Simulation summary

α-alumina [R-3c, #167], Cu-Ca pair (Cu_i–Ca_Al)
functional: HSE06
spin magnetic moment in the +2 charge state: 2 μ_B
spin magnetic moment in the +1 charge state: 1 μ_B
spin magnetic moment in the 0 charge state: 0 μ_B